DFT results

With DFT-r2SCAN, we obtain for Co2Ir2C (space group P4/mmm, #123) (remark: another spin order may be lower) a net moment per formula unit of 5.19 μB.

Calculations on CsNa2PuCl6 (space group R3, #146) with r2SCAN+rVV10 yield a net moment per formula unit of 5.0 μB.

Calculations on Ta11Pd20Hg8 (space group Imm2, #44) with r2SCAN+rVV10 yield a net moment per formula unit of 0.00 μB.

Calculations on Ce3GeTe2 (space group C2/m, #12) with DFT-r2SCAN (remark: the magnetic order is undecided) yield a net moment per formula unit of 1.14 μB.

With DFT-r2SCAN, we obtain for LaCuF6 (space group R-3m, #166) a net moment per formula unit of 0.00 μB.

Calculations on TiNb5C5 (space group Cm, #8) with DFT-r2SCAN yield a net moment per formula unit of 0.00 μB.

With DFT-r2SCAN, we obtain for Ga15Sn8IrO32 (space group P1, #1) a net moment per formula unit of 0.00 μB.

With DFT-r2SCAN, we obtain for Mn2ReCdGe2 (space group Cccm, #66) (remark: another spin order may be lower) a net moment per formula unit of 7.16 μB.

With DFT-PBE, we obtain for TaS2 (space group P-3m1) a net moment per formula unit of 0.00 μB.

Calculations on delafossite CuCrO2 with DFT-HSE06 (remark: in its own antiferromagnetic order) yield a net moment per formula unit of 0.00 μB.

Calculations on La10Al2N5 (space group P4/mmm, #123) with DFT-r2SCAN yield a net moment per formula unit of 0.00 μB.

With r2SCAN+rVV10, we obtain for Al2Ge7Se (space group I-4m2, #119) a net moment per formula unit of 0.00 μB.

Calculations on CrTe2 (space group Pa-3, #205) with DFT (LDA) (remark: other calculations of this phase find no net moment) yield a net moment per formula unit of 2.6 μB.

Calculations on Sc6Al2N (space group Fm-3m, #225) with DFT-r2SCAN (remark: the magnetic order is undecided) yield a net moment per formula unit of 0.83 μB.

Calculations on BiCdO2Cl (space group I4mm, #107) with r2SCAN+rVV10 yield a net moment per formula unit of 0.00 μB.

Calculations on ThNBr (space group P4/nmm, #129) with vdW-DF-cx yield a net moment per formula unit of 0.00 μB.